Task: estimate the r²SCAN+rVV10 result for rhombohedral InNb₄Te₄Se₄ in R3m.
Answer: average Bader volume of In 22.8 Å^3, average Bader volume of Nb 15.2 Å^3, average Bader volume of Te 34.0 Å^3 and average Bader volume of Se 30.9 Å^3

Q: What does r²SCAN+U shifted to the HSE06 gap give for triclinic V₃O₅F in P-1?
A: The index of refraction at 589 nm along a principal axis tilted 48° from a is 2.98, the refractive index at 589 nm at 35° to the c axis is 3.30 and the principal refractive index at 589 nm (34° from b) is 4.51.

Q: What does r²SCAN give for triclinic La₆CoIn₂N in P-1?
A: The density of states at the Fermi energy is 0.53 per eV per atom.

Q: What does r²SCAN+rVV10 give for rhombohedral KBe₂PuCl₈ in R-3?
A: The energy above the hull (EAH) is 53 meV atom⁻¹, the cohesive energy per atom is 3.95 eV atom⁻¹, the density is 3.34 g/cm3 and the energy of formation including the spin-orbit interaction is -2.030 eV atom⁻¹.

Task: estimate the r²SCAN result for tetragonal Sc₂AsN in P4/mmm.
Answer: formation enthalpy -1.35 eV atom⁻¹

Task: estimate the r²SCAN result for La3RhZn in Fmmm.
Answer: avg. Bader charge (La) 0.97 e, avg. Bader charge (Rh) -1.69 e and avg. Bader charge (Zn) -1.22 e

Q: What does r²SCAN give for triclinic CuVO₃F in P-1 (at 300 kelvin)?
A: The 50% thermal conductivity accumulation frequency at 100 nm grain size is 109 cm⁻¹ and the 90% thermal conductivity accumulation frequency at 100 nm grain size is 369 cm⁻¹.

Q: What does r²SCAN+rVV10 with HSE06 band edges give for a S self-interstitial in cubic Li₃TlTiS₄ in P-43m (in the growth regime where the defect forms most readily)?
A: The formation energy with the Fermi level at midgap is 0.34 eV.

Q: What does r²SCAN give for Ga3AlN4 in Cm?
A: The valence-band separation Ev1 − Ev2 is 0.01 eV.

Q: What does r²SCAN+rVV10 give for CdI2-type SiS2 in P-3m1?
A: The largest principal value of the r2SCAN BTE lattice thermal conductivity tensor at room temperature is 35.53 W/m-K.

Task: estimate the r²SCAN result for tetragonal CaNi₄Cu₈ in I4/mmm.
Answer: average Bader volume of Ca 12.2 Å^3, average Bader volume of Ni 12.2 Å^3 and average Bader volume of Cu 12.7 Å^3

Task: estimate the r²SCAN result for tetragonal La₂Au₃SnGe₄ in P-4m2.
Answer: average volume per atom 22.1 Å^3/atom